Computed values

Q: What does DFT-r2SCAN give for Mg2CuN (No. 63)?
A: The C11 is 182 GPa, the C12 is 54.1 GPa, the C13 is 43.0 GPa, the C22 is 90.6 GPa, the C23 is 49.0 GPa and the C33 is 179 GPa.